First-principles data

Within r2SCAN+rVV10, C24H44Cu2O10 (space group P-1) is found to have a Vzz at the Cu nucleus of -13.2 ×10²¹ V/m², a ηQ(Cu) of 0.01, a Cu quadrupolar coupling constant CQ (absolute value) of 70.5 MHz and a highest zero-field quadrupole resonance frequency of the Cu nuclei of 35.2 MHz. C15H18ClNO2 (space group P-1) was studied in r2SCAN+rVV10, where its Vzz at the N nucleus equals -7.06 ×10²¹ V/m², its ηQ(N) equals 0.35, its N quadrupolar coupling constant CQ (absolute value) equals 3.49 MHz, its highest zero-field quadrupole resonance frequency of the N nuclei equals 2.92 MHz, its Vzz at the Cl nucleus equals 34.3 ×10²¹ V/m² and its ηQ(Cl) equals 0.14. Within r2SCAN+rVV10, C20H26N4O6S2 (space group P-1) is found to have a Vzz at the S nucleus of -20.1 ×10²¹ V/m², a ηQ(S) of 0.35, a S quadrupolar coupling constant CQ (absolute value) of 33.6 MHz and a highest zero-field quadrupole resonance frequency of the S nuclei of 17.2 MHz. Within r2SCAN+U, Li4MnGeO6 (space group C2) is found to have a Vzz at the Mn nucleus of 0.71 ×10²¹ V/m², a ηQ(Mn) of 0.28, a Mn quadrupolar coupling constant CQ (absolute value) of 5.70 MHz, a highest zero-field quadrupole resonance frequency of the Mn nuclei of 1.69 MHz, a Vzz at the Ge nucleus of 0.95 ×10²¹ V/m² and a ηQ(Ge) of 0.44. CoFe2Si (space group Immm, orthorhombic) was studied in DFT (r2SCAN), where its Vzz at the Si nucleus equals 1.95 ×10²¹ V/m² and its ηQ(Si) equals 0.01. Within DFT (r2SCAN), SrRhIrSi2 (space group I-4m2) is found to have a Vzz at the Sr nucleus of -5.35 ×10²¹ V/m², a ηQ(Sr) of 0.00, a Sr quadrupolar coupling constant CQ (absolute value) of 39.5 MHz, a highest zero-field quadrupole resonance frequency of the Sr nuclei of 6.58 MHz and a ηQ(Rh) of 0.00. YMgInTe3 (space group Cmcm) was studied in r2SCAN+rVV10, where its Vzz at the In nucleus equals -2.25 ×10²¹ V/m², its ηQ(In) equals 0.74, its In quadrupolar coupling constant CQ (absolute value) equals 42.0 MHz and its highest zero-field quadrupole resonance frequency of the In nuclei equals 6.69 MHz. CuPrO2 (space group R-3m, rhombohedral) was studied in DFT (r2SCAN), where its Vzz at the Cu nucleus equals -9.33 ×10²¹ V/m², its ηQ(Cu) equals 0.00, its Cu quadrupolar coupling constant CQ (absolute value) equals 49.6 MHz, its highest zero-field quadrupole resonance frequency of the Cu nuclei equals 24.8 MHz, its Vzz at the O nucleus equals 4.91 ×10²¹ V/m² and its ηQ(O) equals 0.00. SnPtNb6 (space group Pm-3, cubic) was studied in DFT (r2SCAN), where its Vzz at the Nb nucleus equals -6.34 ×10²¹ V/m², its ηQ(Nb) equals 0.90, its Nb quadrupolar coupling constant CQ (absolute value) equals 49.1 MHz, its highest zero-field quadrupole resonance frequency of the Nb nuclei equals 7.62 MHz, its Vzz at the Pt nucleus equals 0.00 ×10²¹ V/m² and its Vzz at the Sn nucleus equals 0.00 ×10²¹ V/m². Within DFT (r2SCAN), MgCa5 (space group Cmmm, orthorhombic) is found to have a Vzz at the Mg nucleus of 0.04 ×10²¹ V/m², a ηQ(Mg) of 0.13, a Mg quadrupolar coupling constant CQ (absolute value) of 0.210 MHz and a highest zero-field quadrupole resonance frequency of the Mg nuclei of 0.063 MHz. MoTa2Ti2 (space group C2/m, monoclinic) was studied in DFT (r2SCAN), where its Vzz at the Ti nucleus equals -1.05 ×10²¹ V/m², its ηQ(Ti) equals 0.77, its Ti quadrupolar coupling constant CQ (absolute value) equals 6.26 MHz, its highest zero-field quadrupole resonance frequency of the Ti nuclei equals 1.26 MHz, its Vzz at the Ta nucleus equals -2.62 ×10²¹ V/m² and its ηQ(Ta) equals 0.78. Within r2SCAN+U, Li2RaMnV2O8 (space group P-3) is found to have a Vzz at the Li nucleus of 0.082 ×10²¹ V/m², a ηQ(Li) of 0.00, a Li quadrupolar coupling constant CQ (absolute value) of 0.080 MHz, a highest zero-field quadrupole resonance frequency of the Li nuclei of 0.040 MHz, a Vzz at the Ra nucleus of -15.7 ×10²¹ V/m² and a ηQ(Ra) of 0.00. Within r2SCAN+rVV10, CeSe2S (space group P21/m) is found to have a Vzz at the S nucleus of -0.85 ×10²¹ V/m², a ηQ(S) of 0.93, a S quadrupolar coupling constant CQ (absolute value) of 1.43 MHz and a highest zero-field quadrupole resonance frequency of the S nuclei of 0.811 MHz. AcBi2O4Br (space group P4/mmm) was studied in DFT (r2SCAN), where its Vzz at the O nucleus equals 8.58 ×10²¹ V/m², its ηQ(O) equals 0.84, its O quadrupolar coupling constant CQ (absolute value) equals 5.31 MHz, its highest zero-field quadrupole resonance frequency of the O nuclei equals 1.44 MHz, its Vzz at the Br nucleus equals -1.02 ×10²¹ V/m² and its ηQ(Br) equals 0.00. Within DFT (r2SCAN), Sc6As3TeSe2 (space group C2/m, monoclinic) is found to have a Vzz at the Te nucleus of -1.51 ×10²¹ V/m², a ηQ(Te) of 0.30, a Vzz at the Se nucleus of 1.08 ×10²¹ V/m² and a ηQ(Se) of 0.96. Within DFT (r2SCAN), Ga2MgLa8 (space group Immm, orthorhombic) is found to have a Vzz at the Mg nucleus of 0.60 ×10²¹ V/m², a ηQ(Mg) of 0.28, a Mg quadrupolar coupling constant CQ (absolute value) of 2.90 MHz, a highest zero-field quadrupole resonance frequency of the Mg nuclei of 0.856 MHz, a Vzz at the Ga nucleus of 3.02 ×10²¹ V/m² and a ηQ(Ga) of 0.45. Within r2SCAN+rVV10, Rb2GeCl4F2 (space group C2/m, monoclinic) is found to have a Vzz at the F nucleus of 15.4 ×10²¹ V/m² and a ηQ(F) of 0.03. Within DFT (r2SCAN), Fe2ZrSiC (space group Cmcm, orthorhombic) is found to have a Vzz at the Zr nucleus of 5.37 ×10²¹ V/m², a ηQ(Zr) of 0.16, a Zr quadrupolar coupling constant CQ (absolute value) of 22.9 MHz, a highest zero-field quadrupole resonance frequency of the Zr nuclei of 6.83 MHz, a Vzz at the Fe nucleus of 2.39 ×10²¹ V/m² and a ηQ(Fe) of 0.73. Mg23Gd6C (space group Fm-3m, cubic) was studied in DFT (r2SCAN), where its Vzz at the Gd nucleus equals -7.36 ×10²¹ V/m², its ηQ(Gd) equals 0.01, its Gd quadrupolar coupling constant CQ (absolute value) equals 226 MHz, its highest zero-field quadrupole resonance frequency of the Gd nuclei equals 113 MHz, its Vzz at the C nucleus equals -0.07 ×10²¹ V/m² and its ηQ(C) equals 0.00. ScZr4 (space group I4/m) was studied in DFT (r2SCAN), where its Vzz at the Sc nucleus equals -0.19 ×10²¹ V/m², its ηQ(Sc) equals 0.00, its Sc quadrupolar coupling constant CQ (absolute value) equals 1.00 MHz, its highest zero-field quadrupole resonance frequency of the Sc nuclei equals 0.215 MHz, its Vzz at the Zr nucleus equals -0.80 ×10²¹ V/m² and its ηQ(Zr) equals 0.16. Within DFT (r2SCAN), Pd6Sr2As5 (space group I4/mmm, tetragonal) is found to have a Vzz at the Sr nucleus of -1.05 ×10²¹ V/m², a ηQ(Sr) of 0.00, a Sr quadrupolar coupling constant CQ (absolute value) of 7.71 MHz and a highest zero-field quadrupole resonance frequency of the Sr nuclei of 1.29 MHz. Au2AgRhBa6 (space group R3, rhombohedral) was studied in DFT (r2SCAN), where its Vzz at the Rh nucleus equals -0.24 ×10²¹ V/m², its ηQ(Rh) equals 0.00, its Vzz at the Ag nucleus equals -1.44 ×10²¹ V/m² and its ηQ(Ag) equals 0.00. Within DFT (r2SCAN), AgCNH2S2 (space group I-42d, tetragonal) is found to have a Vzz at the S nucleus of 18.6 ×10²¹ V/m², a ηQ(S) of 0.41, a S quadrupolar coupling constant CQ (absolute value) of 31.2 MHz and a highest zero-field quadrupole resonance frequency of the S nuclei of 16.0 MHz. Ti3WC4 (space group R-3m) was studied in DFT (r2SCAN), where its Vzz at the W nucleus equals -11.1 ×10²¹ V/m² and its ηQ(W) equals 0.00.